Calculated properties

According to r²SCAN+rVV10 with HSE06 band edges, As on Se's site in Ge4Se9 in Pca21 (site 4a at 0.15 0.3 0.09, in the growth that favours it most) has a formation energy ΔE_f with the Fermi level at the center of the bandgap of 1.53 eV.
According to r²SCAN, the (010) surface of La6BO6N3 in Cmcm (ending in 2 O over LaN) has an E_SS − E_V (filled surface states) of 0.17 eV and a scalar surface stress ½ Tr f (positive if tensile) of 3.5 N/m.
At the HSE06 level, a F self-interstitial in BaHfF6 (barium hexafluorohafnate) in Cmme shows a (0/+1) level relative to the valence band maximum of 0.94 eV, a (0/+1) level's depth below the conduction band minimum of 8.59 eV, a (-1/0) level relative to the valence band maximum of 2.36 eV and a (-1/0) level's depth below the conduction band minimum of 7.16 eV.
According to LDA, CoCrRhSe4 in Cm (spins parallel) has a maximum local spin moment of 2.405 μB.
At the r²SCAN level, TiIrAl5 in P4/mmm shows an elastic stiffness C11 of 243 GPa, an elastic stiffness C12 of 51.5 GPa, an elastic stiffness C13 of 83.1 GPa, an elastic stiffness C33 of 230 GPa, an elastic stiffness C44 of 74.5 GPa and an elastic stiffness C66 of 52.9 GPa.
According to r²SCAN, Cr2SiO5 in I41/amd has a theoretical energy gap of 2.68 eV.
According to phonons alone in r²SCAN, at 300 K, PdAlO2 in R-3m (spin-orbit: if heavy) has an intrinsic (phonon-limited) resistivity ρ at 300 K of 4.02 μΩ·cm and an electron mean free path λ at 300 K (r2SCAN, with any SOC correction) of 59.3 nm.
At the r²SCAN+rVV10 level, a randomly mixed alloy of CdSi0.5Sn0.5P2 in I-42d shows a mean nearest-neighbor Sn–P bond distance of 2.50 Å and a mean nearest-neighbor Si–P bond distance of 2.27 Å.
At the r²SCAN level, Fe3C (iron carbide) in P6322 shows a shortest Fe–C distance of 1.93 Å.
At the r²SCAN+rVV10 with HSE06 band edges level, ZnSiAs2(101) covered by monoclinic Ga2O3(100) shows a valence-band offset (Ga2O3 minus ZnSiAs2) of -2.80 eV and a conduction-band offset (Ga2O3 minus ZnSiAs2) of -0.33 eV.
At the r²SCAN level, CmPN3 in P21 shows a bandgap calculated with spin–orbit coupling (SOC) of 0.00 eV.
At the r²SCAN level, a (111)-oriented Co2Te3O8 surface in C2/c shows a surface formation energy of 0.40 J m-2.
According to r²SCAN, ZrAgAu2 in Pmmn has a CIE L* of 79, a color coordinate a* of -4, a color parameter b* of 8 and a chroma C* of 9.
At the r²SCAN level, HfTa3C2 in P-3m1 shows an elastic stiffness C11 of 483 GPa, an elastic stiffness C12 of 112 GPa, an elastic stiffness C13 of 108 GPa, an elastic stiffness C33 of 477 GPa, an elastic stiffness C44 of 102 GPa and an elastic stiffness C14 of 45.4 GPa.
According to r²SCAN, Cu2InAlSeS3 in P1 has a F_vib(50 K) of 37 meV per atom, a F_vib(100 K) of 33 meV per atom, a F_vib(200 K) of 16 meV per atom, a F_vib(298 K) of -12 meV per atom, a F_vib(600 K) of -140 meV per atom and a F_vib(1000 K) of -367 meV per atom.
At the r²SCAN+rVV10 with HSE06 band edges level, an Al dopant on a Mg site in Mg2CdSe3 in Cc (site 4a at 0 0.08 0, in the growth that favours it most) shows a formation energy ΔE_f with the Fermi level at the center of the bandgap of -0.43 eV.